Simulation summary

Compound; Symmetry; Theory; Remark; Result
Mg2InWO6; P1, No. 1; r²SCAN+U and HSE06; signs depend on the cell's orientation; "piezoelectric stress coefficient (e11) 0.13 C/m²; piezoelectric stress coefficient (e12) 0.47 C/m²; piezoelectric stress coefficient (e13) 0.18 C/m²; piezoelectric stress coefficient (e14) -0.03 C/m²; piezoelectric stress coefficient (e15) 0.48 C/m²; piezoelectric stress coefficient (e16) -0.38 C/m²"
BaCaZnBi2; Cmc21, No. 36; r²SCAN+rVV10 and r²SCAN; signs depend on the cell's orientation; "piezoelectric stress coefficient (e15) 0.13 C/m²; piezoelectric stress coefficient (e24) 0.25 C/m²; piezoelectric stress coefficient (e31) 0.38 C/m²; piezoelectric stress coefficient (e32) 0.53 C/m²; piezoelectric stress coefficient (e33) -0.71 C/m²"
Rb2S5; P212121, No. 19; r²SCAN+rVV10 and r²SCAN; signs depend on the cell's orientation; "piezoelectric stress coefficient (e14) 0.05 C/m²; piezoelectric stress coefficient (e25) -0.08 C/m²; piezoelectric stress coefficient (e36) 0.00 C/m²"
ZnGa2SeS3; P1; r²SCAN; signs depend on the cell's orientation; "piezoelectric stress coefficient (e31) -0.01 C/m²; piezoelectric stress coefficient (e32) -0.01 C/m²; piezoelectric stress coefficient (e33) -0.01 C/m²; piezoelectric stress coefficient (e34) 0.01 C/m²; piezoelectric stress coefficient (e35) 0.03 C/m²; piezoelectric stress coefficient (e36) -0.13 C/m²"
Li4Zn(NH2)6; C2221, No. 20; r²SCAN; signs depend on the cell's orientation; "piezoelectric stress coefficient (e14) -0.02 C/m²; piezoelectric stress coefficient (e25) 0.03 C/m²; piezoelectric stress coefficient (e36) 0.00 C/m²"
BaGaGeH; P3m1, No. 156; r²SCAN; signs depend on the cell's orientation; "piezoelectric stress coefficient (e15) 0.23 C/m²; piezoelectric stress coefficient (e22) 0.07 C/m²; piezoelectric stress coefficient (e31) -0.41 C/m²; piezoelectric stress coefficient (e33) 0.20 C/m²"
Li2In2GeSe6; Cc, No. 9; r²SCAN+rVV10 and r²SCAN; signs depend on the cell's orientation; "piezoelectric stress coefficient (e11) 0.24 C/m²; piezoelectric stress coefficient (e12) -0.04 C/m²; piezoelectric stress coefficient (e13) 0.02 C/m²; piezoelectric stress coefficient (e15) 0.11 C/m²; piezoelectric stress coefficient (e24) 0.15 C/m²; piezoelectric stress coefficient (e26) -0.16 C/m²"
BiB2O4F; P32, No. 145; r²SCAN; signs depend on the cell's orientation; "piezoelectric stress coefficient (e11) -0.04 C/m²; piezoelectric stress coefficient (e14) -0.15 C/m²; piezoelectric stress coefficient (e15) 0.45 C/m²; piezoelectric stress coefficient (e22) -0.10 C/m²; piezoelectric stress coefficient (e31) 0.51 C/m²; piezoelectric stress coefficient (e33) 1.33 C/m²"
RbGe3TaO9; P-6c2, No. 188; r²SCAN; signs depend on the cell's orientation; piezoelectric stress coefficient (e22) -0.02 C/m²
CaAlO(BO3); Ccc2, No. 37; r²SCAN; signs depend on the cell's orientation; "piezoelectric stress coefficient (e15) 0.03 C/m²; piezoelectric stress coefficient (e24) 0.10 C/m²; piezoelectric stress coefficient (e31) 0.37 C/m²; piezoelectric stress coefficient (e32) 0.58 C/m²; piezoelectric stress coefficient (e33) -0.07 C/m²"
K3BiS3; P213, No. 198; r²SCAN+rVV10 and r²SCAN; signs depend on the cell's orientation; piezoelectric stress coefficient (e14) 0.04 C/m²
aeschynite-type YCrWO6; -; r²SCAN+U and HSE06; signs depend on the cell's orientation; "piezoelectric stress coefficient (e15) -0.35 C/m²; piezoelectric stress coefficient (e24) 0.19 C/m²; piezoelectric stress coefficient (e31) -0.28 C/m²; piezoelectric stress coefficient (e32) 0.15 C/m²; piezoelectric stress coefficient (e33) 0.07 C/m²"